{"compound": "TiZrSr₂O₆", "space_group": "Amm2", "method": "DFT (PBEsol)", "cell volume [Å³]": 263.6, "number of formula units Z": 2}
{"compound": "NiPdGe₂Si₂", "space_group": "R3̄m", "method": "r2SCAN meta-GGA", "unit cell volume (hexagonal axes) [Å³]": 281.8, "number of atoms in the cell": 18}
{"compound": "MoCl₆", "space_group": "P3̄1m", "method": "rev-vdW-DF2", "volume of the unit cell (Z = 1) [Å³]": 170.5}
{"compound": "NiFeLaSi₂", "space_group": "I4̄m2", "method": "r2SCAN meta-GGA", "unit cell volume (Z = 2) [Å³]": 162.1}